Calculated properties

With first-order quasi-harmonic phonons in HSE06 (with r²SCAN's k-mesh correction), we obtain for Sc<sub>2</sub>NiGa<sub>8</sub> in P4/mmm, #123 a volume at 300 K with vibrations by HSE06 of 16.74 Å³ per atom and a share of the positive part of the expansion at 300 K that modes with a negative Grüneisen parameter cancel, by HSE06 of 0.00 %.